First-principles data

| crystal | symmetry | system | functional | remark | result |
|---|---|---|---|---|---|
| CdHgSe<sub>2</sub> | #154 | - | r2SCAN+rVV10 | the crystal is unstable | energy released on O<sub>2</sub> uptake 3.01 eV per molecule |
| AsFeTe | #14 | - | r2SCAN+rVV10 | the crystal is unstable | energy released on O<sub>2</sub> uptake 6.26 eV per molecule |
| K<sub>2</sub>Te<sub>3</sub> | #59 | - | r2SCAN+rVV10 | the crystal is unstable | energy released on O<sub>2</sub> uptake 4.13 eV per molecule |
| AcCdCsTe<sub>3</sub> | #63 | species: O2, start: crystal | DFT-PBE | - | energy released on O<sub>2</sub> uptake 6.50 eV per molecule; first-step O<sub>2</sub> uptake by mass 1.5 % |
| Li4MoO5 | P-1 | - | DFT-r2SCAN | - | energy released on O<sub>2</sub> uptake 0.00 eV per molecule; energy released on CO<sub>2</sub> uptake 1.66 eV per molecule; first-step O<sub>2</sub> uptake by mass 0.0 %; first-step CO<sub>2</sub> uptake by mass 21.6 % |
| BiPbTe<sub>4</sub> | #164 | - | r2SCAN+rVV10 | the crystal is unstable | energy released on O<sub>2</sub> uptake 3.87 eV per molecule |
| Li5ReO6 | C2/m | - | DFT-r2SCAN | - | energy released on O<sub>2</sub> uptake 0.00 eV per molecule; energy released on CO<sub>2</sub> uptake 1.38 eV per molecule; first-step O<sub>2</sub> uptake by mass 0.0 %; first-step CO<sub>2</sub> uptake by mass 27.8 % |